According to TM, GaIr$_{2}$Hf in I4/mmm, No. 139 ((001) plane strained biaxially by -0.8%) has a density of states within about 0.2 eV of the Fermi level of 0.236 states/eV per atom and a mean Fermi velocity of 8.687 10⁵ m/s.
According to DFT-PBEsol, GaPt$_{7}$ in Fm$\bar{3}$m, No. 225 (cell parameters taken from Rh$_{7}$Ga) has a resistivity at 300 K of 11.4 μΩ cm.
At the DFT (r2SCAN) level, InAuCu$_{2}$S$_{4}$ in I$\bar{4}$2m, No. 121 shows a mean Bader basin volume (Cu) of 13.3 Å³, a mean Bader basin volume (Au) of 23.5 Å³, a mean Bader basin volume (In) of 18.6 Å³ and a mean Bader basin volume (S) of 23.6 Å³.
According to DFT (r2SCAN), Au$_{7}$Ca$_{2}$ in Cmcm, No. 63 has a mean interband ε2 from 800 to 2500 nm of 47.
At the r²SCAN-L level, AlLa$_{3}$C in Pm$\bar{3}$m, No. 221 shows a volume of 28.2 Å³ per atom.
At the SevenNet-0 (machine-learned potential) level, ScPt2Cu in I4/mmm shows an elastic constant C44 of 37.62 GPa, a Poisson's ratio (Hill average) of 0.390, a longitudinal speed of sound in a polycrystal of 4.100 km/s, a transverse speed of sound in a polycrystal of 1.740 km/s and an elastic Debye temperature of 234.9 K.
According to HSEsol, Be$_{3}$HgTe$_{4}$ in I$\bar{4}$2m, No. 121 has a volume of 24.5 Å³ per atom.
At the r²SCAN+rVV10 level, a-Si$_{23.4}$Mg$_{20.7}$O$_{33}$N$_{22.9}$ (remark: a learned potential made the glass) shows a harmonic heat capacity (500 K) of 1.02 J/(g K) and a harmonic heat capacity (600 K) of 1.07 J/(g K).
At the DFT (r2SCAN) level, Cu$_{3}$P$_{11}$ in Cm, No. 8 shows an energy above hull of 22 meV/atom, a cohesive energy of 3.62 eV/atom and a density of 3.50 g/cm³.
According to DFT (r2SCAN), AcBaBS$_{4}$ in P2$_{1}$/m, No. 11 has a mean Bader basin volume (Ba) of 27.4 Å³, a mean Bader basin volume (Ac) of 23.4 Å³, a mean Bader basin volume (B) of 4.0 Å³ and a mean Bader basin volume (S) of 28.8 Å³.
At the DFT (r2SCAN) level, RbH$_{2}$I$_{3}$O$_{9}$(001) surface in P1, No. 1 (top layer HO (out of HO$_{2}$), then O, from the bulk band edges) shows a surface electron affinity of 3.47 eV.
According to DFT (r2SCAN), Nb$_{3}$Cu$_{2}$Se$_{6}$ in Cmc2$_{1}$, No. 36 has a volume of 20.0 Å³ per atom.